{"formula": "KLiS", "sg": "P4/nmm, No. 129", "xc": "GGA-PBEsol", "cell volume (Z = 2) [Å³]": 126.1}
{"formula": "ordered In0.5Ga0.5Se", "sg": "P63mc, No. 186", "xc": "PBE+D4", "unit cell volume (8 atoms) [Å³]": 215.8, "volume per atom [Å³]": 26.97}
{"formula": "PbSnGe2Te4", "sg": "R3m, No. 160", "xc": "r2SCAN+rVV10", "conventional cell volume (hexagonal axes, Z = 3) [Å³]": 722.4, "volume per atom [Å³]": 30.10}
{"formula": "Zr4RhMn", "sg": "I422", "xc": "PET-OMat-S (machine-learned potential)", "conventional cell volume [Å³]": 235.3, "number of atoms in the cell": 12}